Calculated properties

Within r²SCAN, HBO2 in R-3m is found to have a conventional cell volume (hexagonal axes, Z = 3) of 66.24 Å³ and a volume per atom of 5.520 Å³.
Within r²SCAN, the palladium telluride Pd2Te in P-62m is found to have a conventional cell volume (9 atoms) of 166.2 Å³.
the gallium aluminum phosphide GaAl2P3 in I-4m2 was studied in GGA-PBEsol, where its conventional cell volume (12 atoms) equals 244.3 Å³ and its volume per atom equals 20.36 Å³.
Within GGA-PBEsol, PtAg15 intermetallic in P-6m2 is found to have a conventional cell volume of 265.0 Å³ and a number of formula units Z of 1.
the zinc molybdenum oxide Zn3Mo2O9 in P21/m was studied in r²SCAN, where its conventional cell volume equals 409.6 Å³, its number of atoms in the cell equals 28 and its volume per atom equals 14.63 Å³.
Within MACE-MPA-0 (machine-learned potential), the bismuth gold fluoride BiAuF6 in Fm-3m is found to have a conventional cell volume (32 atoms) of 679.2 Å³.
Within r²SCAN, the barium lead chloride Ba3PbCl8 in I4/mmm is found to have a conventional cell volume of 763.7 Å³ and a number of atoms in the cell of 24.
Ta2MoAs6 in C222 was studied in GGA-PBEsol, where its conventional cell volume (Z = 2) equals 298.6 Å³.
HfPt6Al intermetallic in P4/mmm was studied in r²SCAN, where its conventional cell volume equals 123.3 Å³ and its number of atoms in the cell equals 8.
the strontium scandium oxide Sr2Sc2O5 in Pnma was studied in r²SCAN, where its conventional cell volume (36 atoms) equals 536.4 Å³.
Within r²SCAN, Cs2GeTeSe2 in C2/m is found to have a conventional cell volume (Z = 4) of 988.6 Å³.
Mo2Fe3Al intermetallic in P4/mmm was studied in r²SCAN (remark: doubtful), where its conventional cell volume (6 atoms) equals 77.05 Å³.
natrite (Na2CO3) was studied in PBE0, where its conventional cell volume equals 277.0 Å³ and its number of formula units Z equals 4.
Within DFT-LDA, the cadmium hafnium oxide CdHfO3 in R-3 is found to have a conventional cell volume (hexagonal axes) of 377.0 Å³, a number of formula units Z of 6 and a volume per atom of 12.57 Å³.
MnV2O4 in Fd-3m was studied in LAK, where its conventional cell volume (Z = 8) equals 631.1 Å³.
Within GGA-PBEsol, the indium gallium aluminum nitride InGaAl2N4 in P-42m is found to have a conventional cell volume of 94.61 Å³ and a number of formula units Z of 1.
VNaCl2F4 in C2/m was studied in r²SCAN, where its conventional cell volume equals 332.0 Å³ and its number of formula units Z equals 2.
Within r2SCAN+rVV10, the bismuth aluminum selenide BiAl2Se5 in C2/c is found to have a conventional cell volume of 1826 Å³, a number of formula units Z of 8 and a volume per atom of 28.53 Å³.
Within DFT-LDA, the copper bismuth tungsten oxide CuBiW2O8 in P1 is found to have a conventional cell volume of 150.9 Å³, a number of formula units Z of 1 and a volume per atom of 12.57 Å³.
the magnesium yttrium lutetium germanide MgYLuGe2 in Cmmm was studied in GGA-PBEsol, where its conventional cell volume (Z = 4) equals 421.3 Å³.
B1 HoN was studied in vdW-DF-cx, where its conventional cell volume equals 112.8 Å³ and its number of formula units Z equals 4.
Within r2SCAN+rVV10, the thallium arsenide TlAs in P-3m1 is found to have a conventional cell volume of 324.2 Å³, a number of atoms in the cell of 12 and a volume per atom of 27.02 Å³.
Within r²SCAN, the barium ruthenium iodide BaRuI6 in P-1 is found to have a conventional cell volume (64 atoms) of 2874 Å³ and a volume per atom of 44.91 Å³.
Within r²SCAN, SnCdNaRbCl6 in R3 is found to have a conventional cell volume (hexagonal axes, Z = 3) of 863.3 Å³ and a volume per atom of 28.78 Å³.